Calculated properties

cubic MnS(100) deposited on triclinic HfZrO4(001) [baddeleyite (001)] | r2SCAN+rVV10 with HSE06 band edges | valence band offset Ev(MnS) − Ev(HfZrO4): 2.78 eV | conduction band offset Ec(MnS) − Ec(HfZrO4): 0.230 eV
SrZn2P2 (P-3m1, No. 164) | r2SCAN+rVV10 | average volume per atom: 20.2 Å^3/atom